Simulation summary

Formula, Symmetry, Method, Remark, Result
Mg4ZnSn3, P4/mmm, PET-OMAD-S (machine-learned potential), -, unit cell volume (8 atoms) 173.3 Å³
rhombohedral Mn2MoNiO6, No. 146, DFT (PBEsol), doubtful, cell volume V (hexagonal axes) 293.8 Å³; number of atoms in the cell 30; volume per atom 9.794 Å³
monoclinic Br2ClCsGe, No. 8, PET-MAD-S 1.6+D3(BJ) (machine-learned potential), -, conventional cell volume 338.5 Å³; number of formula units Z 2; volume per atom 33.85 Å³
hexagonal MoSe8W3, No. 187, r2SCAN+rVV10, -, unit-cell volume 248.8 Å³; number of formula units Z 1; volume per atom 20.73 Å³
CoGa2, P4/mmm, r2SCAN meta-GGA, -, cell volume V 43.83 Å³; number of formula units Z 1
monoclinic AgInSTe, No. 9, HSE06 hybrid DFT, -, volume of the conventional unit cell (16 atoms) 466.2 Å³
hexagonal GaHf2P, No. 194, r2SCAN-L, -, cell volume 151.9 Å³; number of atoms in the cell 8
trigonal Cu2MgPd3, No. 164, HSEsol, -, cell volume V 81.60 Å³; number of atoms in the cell 6